Calculated properties

Dy2V2O7 [Fd-3m]; r2SCAN, for the best-conducting or the mean polarisation; photon energy at which the imaginary part of the interband dielectric function reaches 1 (highest-conductivity polarization or polarization average) 0.46 eV